DFT results

At the r2SCAN level, vanadium germanide (V5Ge) (Cmmm) shows an elastic tensor component C44 of 85.7 GPa, an elastic tensor component C55 of 92.6 GPa and an elastic tensor component C66 of 56.7 GPa.
At the r2SCAN level, tungsten aluminum germanide (WAl6Ge) (Pm-3) shows an elastic tensor component C11 of 275 GPa, an elastic tensor component C12 of 50.8 GPa and an elastic tensor component C44 of 92.7 GPa.
At the r2SCAN+U level, sodium cobalt chloride (Na2CoCl4) (Pnma) shows an elastic tensor component C11 of 25.1 GPa, an elastic tensor component C12 of 13.4 GPa, an elastic tensor component C13 of 14.3 GPa, an elastic tensor component C22 of 26.6 GPa, an elastic tensor component C23 of 14.8 GPa and an elastic tensor component C33 of 41.0 GPa.
At the r2SCAN+rVV10 level, rhombohedral Sb2Te3 shows an elastic tensor component C11 of 77.3 GPa, an elastic tensor component C12 of 19.4 GPa, an elastic tensor component C13 of 18.7 GPa, an elastic tensor component C33 of 33.2 GPa, an elastic tensor component C44 of 20.8 GPa and an elastic tensor component C14 of -10.8 GPa.
According to r2SCAN, intermetallic Y5Cu4Ga (P4/mmm) has an elastic tensor component C11 of 118 GPa, an elastic tensor component C12 of 50.4 GPa, an elastic tensor component C13 of 52.3 GPa, an elastic tensor component C33 of 118 GPa, an elastic tensor component C44 of 38.4 GPa and an elastic tensor component C66 of 40.9 GPa.
At the r2SCAN level, Ba2Pt6SnSi (C2/m) shows an elastic tensor component C46 of -9.8 GPa.
At the r2SCAN+rVV10 level, SbSe2SnTe (P21/m) shows an elastic tensor component C11 of 30.9 GPa, an elastic tensor component C12 of 10.4 GPa, an elastic tensor component C13 of 14.4 GPa, an elastic tensor component C22 of 71.0 GPa, an elastic tensor component C23 of 18.1 GPa and an elastic tensor component C33 of 51.1 GPa.
At the r2SCAN level, intermetallic ZrNbCo (Fmmm) shows an elastic tensor component C11 of 249 GPa, an elastic tensor component C12 of 108 GPa, an elastic tensor component C13 of 109 GPa, an elastic tensor component C22 of 235 GPa, an elastic tensor component C23 of 178 GPa and an elastic tensor component C33 of 210 GPa.
According to r2SCAN+rVV10, C14H14N2S3 (P-1) has an elastic tensor component C45 of 0.3 GPa, an elastic tensor component C46 of -0.5 GPa and an elastic tensor component C56 of 0.1 GPa.
At the r2SCAN level, Ca2BiIrO6 (R-3) shows an elastic tensor component C15 of -9.3 GPa.
According to r2SCAN, rhodium titanium ruthenium selenide (RhTiRuSe4) (Cm) has an elastic tensor component C44 of 50.3 GPa, an elastic tensor component C55 of 50.8 GPa, an elastic tensor component C66 of 46.0 GPa, an elastic tensor component C15 of -10.4 GPa, an elastic tensor component C25 of 23.1 GPa and an elastic tensor component C35 of 18.9 GPa.
At the r2SCAN level, intermetallic BaRhIn (P21/c) shows an elastic tensor component C11 of 51.2 GPa, an elastic tensor component C12 of 22.7 GPa, an elastic tensor component C13 of 18.4 GPa, an elastic tensor component C22 of 46.9 GPa, an elastic tensor component C23 of 32.6 GPa and an elastic tensor component C33 of 53.8 GPa.
At the r2SCAN+rVV10 level, As2Ba4O (Cmce) shows an elastic tensor component C44 of 22.5 GPa, an elastic tensor component C55 of 31.2 GPa and an elastic tensor component C66 of 19.7 GPa.
According to r2SCAN+rVV10, Se2F (P1) has an elastic tensor component C11 of 25.8 GPa, an elastic tensor component C12 of 12.7 GPa, an elastic tensor component C13 of 17.1 GPa, an elastic tensor component C22 of 23.4 GPa, an elastic tensor component C23 of 15.8 GPa and an elastic tensor component C33 of 42.7 GPa.
At the r2SCAN+rVV10 level, K4(CO3)2·3H2O (C2/c) shows an elastic tensor component C44 of 14.4 GPa, an elastic tensor component C55 of 17.9 GPa, an elastic tensor component C66 of 12.7 GPa, an elastic tensor component C15 of -2.6 GPa, an elastic tensor component C25 of 4.8 GPa and an elastic tensor component C35 of 0.9 GPa.
According to r2SCAN+rVV10, C22H22Cl2S2 (P-1) has an elastic tensor component C44 of 8.9 GPa, an elastic tensor component C55 of 4.1 GPa, an elastic tensor component C66 of 9.4 GPa, an elastic tensor component C14 of -3.9 GPa, an elastic tensor component C15 of 1.5 GPa and an elastic tensor component C16 of -4.5 GPa.
At the r2SCAN level, ZnAl2O4 spinel (Fd-3m) shows an elastic tensor component C11 of 306 GPa, an elastic tensor component C12 of 166 GPa and an elastic tensor component C44 of 149 GPa. When it is measured, the C11 is 295 GPa (spinel, single crystal, 298 K, Brillouin scattering), the C12 is 163 GPa (spinel, single crystal, 298 K, Brillouin scattering) and the C44 is 139 GPa (spinel, single crystal, 298 K, Brillouin scattering).
According to r2SCAN, lanthanum gallium silicide (La2GaSi3) (Imm2) has an elastic tensor component C11 of 118 GPa, an elastic tensor component C12 of 51.3 GPa, an elastic tensor component C13 of 61.3 GPa, an elastic tensor component C22 of 111 GPa, an elastic tensor component C23 of 53.8 GPa and an elastic tensor component C33 of 174 GPa.
At the r2SCAN level, BaIn2O14P4 (C2/c) shows an elastic tensor component C44 of 26.6 GPa, an elastic tensor component C55 of 55.2 GPa, an elastic tensor component C66 of 45.9 GPa, an elastic tensor component C15 of 3.2 GPa, an elastic tensor component C25 of 12.1 GPa and an elastic tensor component C35 of 13.3 GPa.
At the r2SCAN level, MgPtSi2 (P21/m) shows an elastic tensor component C11 of 137 GPa, an elastic tensor component C12 of 79.4 GPa, an elastic tensor component C13 of 91.4 GPa, an elastic tensor component C22 of 190 GPa, an elastic tensor component C23 of 88.5 GPa and an elastic tensor component C33 of 278 GPa.
According to r2SCAN+U, Co3(BO3)(PO4) (Cm) has an elastic tensor component C46 of 1.4 GPa.
According to r2SCAN+U, MnO14P4V (P1) has an elastic tensor component C24 of -5.4 GPa, an elastic tensor component C25 of -2.2 GPa, an elastic tensor component C26 of 16.9 GPa, an elastic tensor component C34 of -15.2 GPa, an elastic tensor component C35 of -5.6 GPa and an elastic tensor component C36 of 22.3 GPa.
At the r2SCAN level, Sr3LaCu2O8 (Amm2) shows an elastic tensor component C11 of 220 GPa, an elastic tensor component C12 of 84.0 GPa, an elastic tensor component C13 of 90.2 GPa, an elastic tensor component C22 of 220 GPa, an elastic tensor component C23 of 90.9 GPa and an elastic tensor component C33 of 240 GPa.
According to r2SCAN, iron cobalt silicide (Fe5Co6Si) (Immm) has an elastic tensor component C44 of 154 GPa, an elastic tensor component C55 of 83.3 GPa and an elastic tensor component C66 of 152 GPa.